DFT results

BaSi in Cmcm / MS-B86bl / cell volume 255.5 Å³ / number of atoms in the cell 8 / volume per atom 31.94 Å³
Zn2MgO3 in No. 10 / SevenNet-0+D3(BJ) (machine-learned potential) / cell volume 117.1 Å³ / number of atoms in the cell 12
hexagonal close-packed magnesium / PET-MAD-S 1.6 (machine-learned potential) / cell volume (2 atoms) 45.54 Å³
AlGa4In2Sb7 in No. 44 / PET-OMAD-S+D3(BJ) (machine-learned potential) / cell volume (28 atoms) 817.3 Å³
SnMo2C in No. 187 / mBEEF / cell volume (4 atoms) 56.94 Å³
Cd12Ta in No. 204 / DFT-r2SCAN / cell volume (Z = 2) 573.1 Å³ / volume per atom 22.04 Å³
LiRh2Zr in No. 123 / DFT-PBEsol / cell volume 58.59 Å³ / number of formula units Z 1 / volume per atom 14.65 Å³
Zr2V2S5Se3 in No. 6 / rev-vdW-DF2 / cell volume 247.5 Å³ / number of formula units Z 1 / volume per atom 20.62 Å³
Al3ScC3 in No. 194 / PET-OMAD-S (machine-learned potential) / cell volume 161.1 Å³ / number of formula units Z 2
Ga3AuSc4 in No. 123 / DFT-PBEsol / cell volume (Z = 1) 148.1 Å³
B2 ZnNd / DFT-r2SCAN / cell volume (Z = 1) 49.40 Å³
BiAgOI2 in No. 11 / r2SCAN+rVV10 / cell volume 554.4 Å³ / number of atoms in the cell 20
Sn2FeBaO6 in No. 123 / DFT-PBEsol / cell volume 132.9 Å³ / number of atoms in the cell 10 / volume per atom 13.29 Å³
AuAgCl2 in No. 12 / optB86b-vdW / cell volume 193.4 Å³ / number of formula units Z 2 / volume per atom 24.18 Å³
InIrO4 in No. 109 / rev-vdW-DF2 / cell volume 287.2 Å³ / number of atoms in the cell 24
LiAsZr2O6 in P4/mmm / DFT-PBE / cell volume (10 atoms) 138.1 Å³
Ir2MnMg in No. 123 / DFT-r2SCAN / cell volume 56.36 Å³ / number of formula units Z 1 / volume per atom 14.09 Å³
NbTaLu2O8 in No. 3 / MACE-MPA-0 (machine-learned potential) / cell volume 145.2 Å³ / number of formula units Z 1
Ag2K6IBr3 in No. 5 / DFT-PBEsol / cell volume 915.4 Å³ / number of formula units Z 2
zinc-blende ZnSe / r2SCAN+rVV10 / cell volume (Z = 4) 179.5 Å³ / volume per atom 22.44 Å³
Be2Mg2As2Te in No. 166 / HSE06+D3 / cell volume (hexagonal axes) 369.0 Å³ / number of formula units Z 3
PdNb2S2Se4 in C2/m / rVV10 / cell volume 393.1 Å³ / number of formula units Z 2
Hf2Ti2Cr3N7 in R3m / MACE-MPA-0 (machine-learned potential) / cell volume (hexagonal axes) 404.3 Å³ / number of formula units Z 3 / volume per atom 9.626 Å³
Ti3B16O6N16 in P-3 / DFT-r2SCAN / cell volume (Z = 1) 409.2 Å³